AFQMC on cohesion (with the RPA's size correction) predicts that Tl₂BaTe₂ (No. 166) has a cohesive energy by AFQMC of 3.259 eV per atom and a share of the cohesive energy that comes from correlation of 42 %.
AFQMC on cohesion (with the RPA's size correction) gives Sc₂GeTe₄ (No. 12) a cohesive energy by AFQMC of 3.991 eV per atom and a share of the cohesive energy that comes from correlation of 47 %.
AFQMC on cohesion (with the RPA's size correction) gives CuBeGaSe₃ (No. 8) a cohesive energy by AFQMC of 3.724 eV per atom and a share of the cohesive energy that comes from correlation of 40 %.